Simulation summary

| Crystal | Space group | Method | Result |
|---|---|---|---|
| CeCu₂Ge₂ | No. 139 | GGA-PBE | conventional cell volume (Z = 2) 177.1 Å³ |
| Ca8AsP3Br4 | R-3m | r2SCAN+rVV10 | conventional cell volume (hexagonal axes, 48 atoms) 1294 Å³; volume per atom 26.95 Å³ |
| SrAg₃GaSe₄ | No. 43 | r2SCAN meta-GGA | conventional cell volume (72 atoms) 1706 Å³ |
| NaCaPaS₄ | No. 74 | r2SCAN+rVV10 | conventional cell volume (Z = 4) 759.6 Å³ |